| Crystal | Symmetry | Case | Theory | Result |
|---|---|---|---|---|
| TiFeRhGe | F-43m | at the lattice parameters of MnFeRhGe | PBEsol+DMFT | electronic specific-heat coefficient γ 21.492 mJ/(mol K²) |
| HfZrTiNi3PdAs4 | Pm | - | r2SCAN meta-GGA | convex hull distance ΔE_hull 37 meV per atom; cohesive energy per atom 5.00 eV per atom; density of states at the Fermi level 0.14 per eV per atom; bare Sommerfeld coefficient 3.6 mJ/(mol K²); D_calc 8.54 g/cm^3; formation energy with SOC -0.797 eV per atom |
| Nb2CrFe3 | P63/mmc | - | PBEsol+DMFT | electronic specific-heat coefficient γ 32.730 mJ/(mol K²) |
| LaAu5Ga3 | Cmcm | - | r2SCAN meta-GGA | convex hull distance ΔE_hull 50 meV per atom; cohesive energy per atom 3.73 eV per atom; density of states at the Fermi level 0.32 per eV per atom; bare Sommerfeld coefficient 6.84 mJ/(mol K²); D_calc 12.16 g/cm^3; formation energy with SOC -0.462 eV per atom |
| Y2Ru3IrGe4 | P-4m2 | - | r2SCAN meta-GGA | convex hull distance ΔE_hull 0.0 meV per atom; cohesive energy per atom 5.73 eV per atom; density of states at the Fermi level 0.41 per eV per atom; bare Sommerfeld coefficient 9.6 mJ/(mol K²); D_calc 9.09 g/cm^3; formation energy with SOC -0.751 eV per atom |
| Ba4Sr4Cu7CoO24 | Cm | - | r2SCAN meta-GGA | convex hull distance ΔE_hull 162 meV per atom; cohesive energy per atom 4.43 eV per atom; density of states at the Fermi level 0.52 per eV per atom; bare Sommerfeld coefficient 48.8 mJ/(mol K²); D_calc 6.29 g/cm^3 |
| La8CoIr2 | C2/m | - | r2SCAN meta-GGA | convex hull distance ΔE_hull 55 meV per atom; cohesive energy per atom 4.94 eV per atom; density of states at the Fermi level 0.80 per eV per atom; bare Sommerfeld coefficient 20.8 mJ/(mol K²); D_calc 7.15 g/cm^3; formation energy with SOC -0.342 eV per atom |
| lithium zinc nitride (LiZnN) | F-43m | - | DFT (PBEsol) | frequency of the lowest Γ-point optical mode (negative values denote imaginary frequencies) 340.4 cm-1; average linear CTE at room temperature 13.52 10⁻⁶/K; Gruneisen gamma at room temperature 1.550; isobaric heat capacity C_p at room temperature 58.23 J/(mol K); standard entropy at 298.15 K 53.82 J/(mol K) |
| Mg2Ag2Au5 | P-1 | - | r2SCAN meta-GGA | convex hull distance ΔE_hull 44 meV per atom; cohesive energy per atom 3.22 eV per atom; density of states at the Fermi level 0.26 per eV per atom; bare Sommerfeld coefficient 5.58 mJ/(mol K²); D_calc 13.25 g/cm^3; formation energy with SOC -0.303 eV per atom |
| PtSe | P42/mmc | - | r2SCAN meta-GGA | heat capacity at 50 K and constant volume 15.2 J/(mol K); heat capacity at 100 K and constant volume 30.8 J/(mol K); heat capacity at 200 K and constant volume 43.2 J/(mol K); heat capacity at 298 K and constant volume 46.6 J/(mol K); heat capacity at 600 K and constant volume 49.0 J/(mol K); heat capacity at 1000 K and constant volume 49.6 J/(mol K) |
| C6H12N2S2 | P21/c | - | r²SCAN+rVV10 | heat capacity at 50 K and constant volume 42 J/(mol K); heat capacity at 100 K and constant volume 77 J/(mol K); heat capacity at 200 K and constant volume 125 J/(mol K); heat capacity at 298 K and constant volume 178 J/(mol K); heat capacity at 600 K and constant volume 317 J/(mol K); heat capacity at 1000 K and constant volume 411 J/(mol K) |
| Ir2CoAl | P3m1 | (11-20) face, 4.1 Å thin film | PBEsol+DMFT | electronic specific-heat coefficient γ 18.424 mJ/(mol K²) |
| Mo4Rh5Zn | P4/mmm | - | r2SCAN meta-GGA | convex hull distance ΔE_hull 8 meV per atom; cohesive energy per atom 5.36 eV per atom; density of states at the Fermi level 0.50 per eV per atom; bare Sommerfeld coefficient 11.8 mJ/(mol K²); D_calc 11.22 g/cm^3 |
| Sc5Fe | C2/m | - | r2SCAN meta-GGA | convex hull distance ΔE_hull 92 meV per atom; cohesive energy per atom 4.08 eV per atom; density of states at the Fermi level 0.60 per eV per atom; bare Sommerfeld coefficient 8.52 mJ/(mol K²); D_calc 3.56 g/cm^3 |
| La2PdSn2 | C2/m | - | r2SCAN meta-GGA | convex hull distance ΔE_hull 20 meV per atom; cohesive energy per atom 4.64 eV per atom; density of states at the Fermi level 0.53 per eV per atom; bare Sommerfeld coefficient 6.25 mJ/(mol K²); D_calc 7.22 g/cm^3; formation energy with SOC -0.941 eV per atom |
| CdMoIr2 | P4/mmm | - | PBEsol+DMFT | electronic specific-heat coefficient γ 5.292 mJ/(mol K²) |